First-principles data

At the r2SCAN+rVV10 level, AgBr2 in C2/m, No. 12 shows a magnetic moment of 0.00 μB per formula unit.
According to r2SCAN+rVV10, Hf9Co6Sb10 in P-4, No. 81 has a magnetic moment of 0.00 μB per formula unit.